Calculated properties

1. ScZrHg (space group #107): PBE volume of the conventional unit cell (6 atoms) 134.8 Å³, volume per atom 22.46 Å³
2. PdAu3 (space group #139): r2SCAN unit cell volume 134.5 Å³, number of atoms in the cell 8, volume per atom 16.82 Å³